First-principles data

cubic Fe4Co8Si3Ge (Pm-3m); LAK; cell volume 185.2 Å³; number of formula units Z 1
cubic perovskite SnCsI3; optB88-vdW; cell volume (Z = 1) 248.8 Å³; volume per atom 49.77 Å³
Be4Hg2Zn2Te5Se3 (Cm); MACE-MPA-0+D3(BJ) (machine-learned potential); cell volume 782.2 Å³; number of atoms in the cell 32
HoCoO3 (Pnma); BEEF-vdW; cell volume (Z = 4) 211.2 Å³